Calculated properties

Within DFT-r2SCAN, hexagonal ScPt3Al2 (P63/mmc, no. 194) is found to have a real part of the dielectric constant at a wavelength of 633 nm of 0.88 and an optical dielectric constant (imaginary part, 633 nm) of 14.

Within DFT-r2SCAN, SrLaGe4 (I-4m2) is found to have a real part of the dielectric constant at a wavelength of 633 nm of -0.16 and an optical dielectric constant (imaginary part, 633 nm) of 17.